Within r2SCAN, harmonic, at constant volume, trigonal Fr2CsH3 [P-3m1, no. 164] is found to have a harmonic phonon specific heat C_ph at 298 K using the r2SCAN functional of 121.8 J/(mol K).

Within r²SCAN, cubic ThMgIr4 [F-43m, no. 216] is found to have an energy above the convex hull of 0.0 meV/atom, a cohesive energy of 6.65 eV atom⁻¹, an electronic density of states at the Fermi level N(E_F) of 0.60 per eV per atom, a bare linear specific-heat coefficient γ_b of 8.46 mJ/(mol K²), a mass density of 15.96 g/cm^3 and a heat of formation with spin-orbit effects included of -0.645 eV atom⁻¹.

Within r2SCAN, harmonic, hexagonal CaCu2Ga [P63/mmc, no. 194] (element: Ga) is found to have a band-edge frequency ratio f_upper/f_lower of the first phononic bandgap calculated with r2SCAN (1 if no gap exists) of 1, a zero-point vibrational energy (ZPVE) from the r2SCAN meta-GGA of 27.6 meV/atom, a r2SCAN vibrational entropy at 298 K of 144.4 J/(mol K), a gallium phonon band centre ω_av (r2SCAN) of 151 cm⁻¹, a r²SCAN average force constant of gallium of 118 N/m and a 1D u_rms(Ga) at 0 K (r2SCAN) of 0.0467 Å.

Within r²SCAN, orthorhombic WRu5 [Amm2, no. 38] is found to have an energy above the convex hull of 48 meV/atom, a cohesive energy of 6.57 eV atom⁻¹, an electronic density of states at the Fermi level N(E_F) of 0.86 per eV per atom, a bare linear specific-heat coefficient γ_b of 12.18 mJ/(mol K²), a mass density of 13.73 g/cm^3 and a heat of formation with spin-orbit effects included of 0.003 eV atom⁻¹.

orthorhombic Ti5TaIr6 [Immm, no. 71] was studied in r²SCAN, where its energy above the convex hull equals 0.0 meV/atom, its cohesive energy equals 7.10 eV atom⁻¹, its electronic density of states at the Fermi level N(E_F) equals 0.57 per eV per atom, its bare linear specific-heat coefficient γ_b equals 16.2 mJ/(mol K²), its mass density equals 14.54 g/cm^3 and its heat of formation with spin-orbit effects included equals -0.917 eV atom⁻¹.

monoclinic Ta3Nb2Mo [P21/m, no. 11] was studied in r²SCAN, where its energy above the convex hull equals 18 meV/atom, its cohesive energy equals 7.13 eV atom⁻¹, its electronic density of states at the Fermi level N(E_F) equals 1.00 per eV per atom, its bare linear specific-heat coefficient γ_b equals 14.16 mJ/(mol K²), its mass density equals 12.99 g/cm^3 and its heat of formation with spin-orbit effects included equals -0.070 eV atom⁻¹.

NiPdVSe4 [Imma] was studied in r²SCAN, where its energy above the convex hull equals 80 meV/atom, its cohesive energy equals 3.88 eV atom⁻¹, its electronic density of states at the Fermi level N(E_F) equals 0.42 per eV per atom, its bare linear specific-heat coefficient γ_b equals 6.86 mJ/(mol K²) and its mass density equals 6.38 g/cm^3.

The (110) face of vanadium(IV) oxide(R) (VO2) (6.4 Å film) was studied in PBEsol+DMFT, where its linear specific heat coefficient γ equals 25.791 mJ/(mol K²).